First-principles data

- bismuth telluride chloride (BiTeCl) (space group P6₃mc): r2SCAN, of the electrons alone birefringence Δn 0.837, refractive index 2.856
- cristobalite-like boron phosphate: r2SCAN, of the electrons alone, at long wavelengths birefringence Δn 0.008, refractive index 1.600 [measured: size of the birefringence = 0.0056 (at 589 nm), refractive index = 1.597 (high-cristobalite type, at 589 nm, mean index)]
- K₂AgBi (space group Cmcm): r2SCAN, of the electrons alone, at long wavelengths birefringence Δn 0.584, refractive index 2.745
- KGe₅As₅P₂ (space group P2₁/c): r2SCAN, of the electrons alone, at long wavelengths birefringence Δn 0.904, refractive index 3.016
- Au₄P₂S₆ (space group C2/m): r2SCAN, of the electrons alone birefringence Δn 0.415, refractive index 2.628
- bismuth selenobromide (BiSeBr) (space group Pnma): r2SCAN, of the electrons alone, at long wavelengths birefringence Δn 0.522, refractive index 2.823
- NaTl₂ScF₆ (space group Fm3̄m): r2SCAN, of the electrons alone, at long wavelengths birefringence Δn 0.000, refractive index 1.710
- ScSCl (space group Pmmn): r2SCAN, of the electrons alone birefringence Δn 0.506, refractive index 2.218
- CdGaSbS₄ (space group I4̄): r2SCAN, of the electrons alone, at long wavelengths birefringence Δn 0.405, refractive index 3.093
- BaPb₂Cl₃F₃ (space group P6̄2m): HSE06, of the electrons alone, at long wavelengths birefringence Δn 0.143, refractive index 1.978
- rucklidgeite (PbBi₂Te₄): r2SCAN, of the electrons alone, at long wavelengths birefringence Δn 0.657, refractive index 4.990